Calculated properties

BiSrBa₂O₆ (space group No. 148) / DFT-r2SCAN / magnetisation: 0.067 T / spin polarisation at Fermi level: -100 %
Eu2Cl5 (space group C2/c) / r²SCAN+rVV10 / magnetisation: 0.87 T / spin polarisation at Fermi level: 100 %
Y12Co6Te (space group Im-3) / DFT-r2SCAN / magnetisation: 0.049 T / spin polarisation at Fermi level: 56 %
NiRhZnIn (space group F-43m) / DFT-r2SCAN / magnetisation: 0.045 T / spin polarisation at Fermi level: 18 %
NiPt2Au (space group R-3m) / DFT-r2SCAN / magnetisation: 0.30 T / spin polarisation at Fermi level: -25 %
CuCo₄Ti (space group No. 216) / DFT-r2SCAN / magnetisation: 0.90 T / spin polarisation at Fermi level: -54 %
Sr₂RbF₆ (space group No. 69) / DFT-r2SCAN / magnetisation: 0.072 T / spin polarisation at Fermi level: -99 %
AuRh₅Fe₄ (space group No. 123) / DFT-r2SCAN / magnetisation: 1.55 T / spin polarisation at Fermi level: -62 %
Pt₃Pd₁₂Co (space group No. 123) / DFT-r2SCAN / magnetisation: 0.40 T / spin polarisation at Fermi level: -52 %
AuFe₂Cl₆ (space group No. 5) / r²SCAN+U+rVV10 / magnetisation: 0.050 T
PuInSrO₆ (space group No. 163) / DFT-r2SCAN / magnetisation: 0.083 T
GaMn₂V₂ (space group No. 107) / DFT-r2SCAN / magnetisation: 0.18 T / spin polarisation at Fermi level: 24 %